| Compound | Symmetry | Theory | Result |
|---|---|---|---|
| Rb$_{2}$Fe$_{2}$O$_{3}$F$_{2}$ | R32, No. 155 | DFT-PBE | unit cell volume (hexagonal axes, 27 atoms) 596.7 Å³; volume per atom 22.10 Å³ |
| CsBe$_{2}$MoF$_{8}$ | R-3, No. 148 | r2SCAN+U | unit cell volume (hexagonal axes, Z = 3) 553.7 Å³ |